Simulation summary

InCo4Hf5 (No. 123); r2SCAN meta-GGA; sizes of spin moments (with spin-orbit coupling, Co) 1.46 μB
MnPO4 (C2/c), at 300 K; r²SCAN+U; frequency below which heat is carried in 100 nm grains (50%) 112 cm-1; frequency below which heat is carried in 100 nm grains (90%) 319 cm-1
In2Pd4LaBa (No. 187); r2SCAN meta-GGA; electrons per atom (filled shells, Pd 4d) 9.4; band centre from the Fermi level (filled shells, Pd 4d) -2.98 eV; electrons per atom (filled shells, In 5s) 1.3; band centre from the Fermi level (filled shells, In 5s) -5.89 eV; electrons per atom (filled shells, In 5p) 2.1; band centre from the Fermi level (filled shells, In 5p) -2.54 eV
TaCr3Ga2C2 (P3m1); r2SCAN meta-GGA; energy of formation -0.21 eV/atom
Zr2HfBa3O9 (No. 164); r2SCAN meta-GGA; mean electron mass 0.56 m_e
FeInAs2O8 (No. 119); HSE06 hybrid DFT; calculated band gap 3.90 eV
PdSi3P2 (No. 1); r2SCAN meta-GGA; largest longitudinal e 0.68 C/m²; largest longitudinal d 3.7 pC/N; largest shear d 5.5 pC/N; size of hydrostatic d 1.1 pC/N; largest longitudinal g 18.2 mV m/N; largest thickness coupling k2 1.0 %
Pd2MnF8 (No. 15); r²SCAN+U; volume 13.9 Å³/atom